Simulation summary

r2SCAN meta-GGA run on Y₂Ni₂Ag in P4/mbm finished: average QTAIM charge of Y = 1.60 e, average QTAIM charge of Ni = -1.15 e, average QTAIM charge of Ag = -0.91 e
r2SCAN meta-GGA run on Ni₂CuZn₈ in C2/m finished: average QTAIM charge of Ni = -0.31 e, average QTAIM charge of Cu = -0.22 e, average QTAIM charge of Zn = 0.11 e
r2SCAN meta-GGA run on TaNb₁₂Au₃ in Pmmm finished: average QTAIM charge of Ta = -0.43 e, average QTAIM charge of Nb = 0.49 e, average QTAIM charge of Au = -1.81 e
r2SCAN meta-GGA run on Mn₅Ru₆Ge in Cmmm finished: average QTAIM charge of Mn = 0.72 e, average QTAIM charge of Ru = -0.63 e, average QTAIM charge of Ge = 0.15 e
r2SCAN+rVV10 run on Ba₁₁Bi₁₀ in I4/mmm finished: average QTAIM charge of Ba = 1.24 e, average QTAIM charge of Bi = -1.36 e
r2SCAN+rVV10 run on C₁₂H₈F₂OS in P1̄ finished: average QTAIM charge of C = -0.03 e, average QTAIM charge of H = 0.09 e, average QTAIM charge of O = -1.31 e, average QTAIM charge of S = 2.30 e, average QTAIM charge of F = -0.67 e
r2SCAN meta-GGA run on ThFeAsN in P4/nmm finished: average QTAIM charge of Th = 2.36 e, average QTAIM charge of Fe = 0.51 e, average QTAIM charge of As = -1.16 e, average QTAIM charge of N = -1.71 e
r2SCAN+U run on ScGaCr₂O₆ in R3 finished: average QTAIM charge of Sc = 2.09 e, average QTAIM charge of Ga = 1.99 e, average QTAIM charge of Cr = 1.87 e, average QTAIM charge of O = -1.30 e
r2SCAN meta-GGA run on Ca₂CoNi₂As₃ in Immm finished: average QTAIM charge of Ca = 1.41 e, average QTAIM charge of Co = 0.00 e, average QTAIM charge of Ni = -0.20 e, average QTAIM charge of As = -0.80 e
r2SCAN meta-GGA run on Fe₆IrPt in P4/mmm finished: average QTAIM charge of Fe = 0.38 e, average QTAIM charge of Ir = -1.14 e, average QTAIM charge of Pt = -1.16 e
r2SCAN meta-GGA run on ThCo2P2 in P4/nmm finished: average QTAIM charge of Th = 1.85 e, average QTAIM charge of Co = -0.10 e, average QTAIM charge of P = -0.82 e
r2SCAN+rVV10 run on C₅H₆N₂OS in P2₁/c finished: average QTAIM charge of C = 0.52 e, average QTAIM charge of H = 0.22 e, average QTAIM charge of O = -1.25 e, average QTAIM charge of N = -1.34 e, average QTAIM charge of S = 0.01 e
r2SCAN meta-GGA run on aluminogermanate sodalite Na₄Al₃Ge₃O₁₂I finished: average QTAIM charge of Na = 0.89 e, average QTAIM charge of Al = 2.58 e, average QTAIM charge of Ge = 2.52 e, average QTAIM charge of O = -1.50 e, average QTAIM charge of I = -0.83 e
r2SCAN meta-GGA run on Pd3AgAu2 in Cmmm finished: average QTAIM charge of Pd = 0.01 e, average QTAIM charge of Ag = 0.18 e, average QTAIM charge of Au = -0.10 e
r2SCAN meta-GGA run on SrYGa in Cmcm finished: average QTAIM charge of Sr = 0.79 e, average QTAIM charge of Y = 0.86 e, average QTAIM charge of Ga = -1.66 e
r2SCAN meta-GGA run on Sc5Mg2Ag2Zn in P4/mbm finished: average QTAIM charge of Sc = 1.27 e, average QTAIM charge of Mg = 0.56 e, average QTAIM charge of Ag = -2.46 e, average QTAIM charge of Zn = -2.55 e
r2SCAN+rVV10 run on C₂₄H₁₂B₂N₄O₄ in P1̄ finished: average QTAIM charge of C = 0.26 e, average QTAIM charge of H = 0.09 e, average QTAIM charge of B = 1.54 e, average QTAIM charge of O = -1.36 e, average QTAIM charge of N = -1.23 e
r2SCAN meta-GGA run on FeNi14Ru in Amm2 finished: average QTAIM charge of Fe = 0.52 e, average QTAIM charge of Ni = -0.02 e, average QTAIM charge of Ru = -0.23 e
r2SCAN+rVV10 run on C₂₈H₁₈Eu₂N₄O₁₆S₂ in P1̄ finished: average QTAIM charge of N = -1.35 e, average QTAIM charge of H = 0.28 e, average QTAIM charge of Eu = 2.19 e, average QTAIM charge of C = 0.37 e, average QTAIM charge of O = -1.32 e, average QTAIM charge of S = 3.37 e
r2SCAN+rVV10 run on NaBr₂Cl₆ in C2/c finished: average QTAIM charge of Na = 0.89 e, average QTAIM charge of Br = 0.33 e, average QTAIM charge of Cl = -0.26 e
r2SCAN meta-GGA run on Fe3Si in Fm-3m finished: average QTAIM charge of Fe = 0.05 e, average QTAIM charge of Si = -0.14 e
r2SCAN meta-GGA run on Ca3Pd2Au in P4/mmm finished: average QTAIM charge of Ca = 1.35 e, average QTAIM charge of Pd = -1.37 e, average QTAIM charge of Au = -1.31 e
r2SCAN meta-GGA run on Ca₂Rh₄AgSb₃ in P4̄m2 finished: average QTAIM charge of Ca = 1.45 e, average QTAIM charge of Rh = -0.74 e, average QTAIM charge of Ag = -0.15 e, average QTAIM charge of Sb = 0.07 e
r2SCAN meta-GGA run on Na₃AlP₂ in Ibam finished: average QTAIM charge of Na = 0.82 e, average QTAIM charge of Al = 2.12 e, average QTAIM charge of P = -2.29 e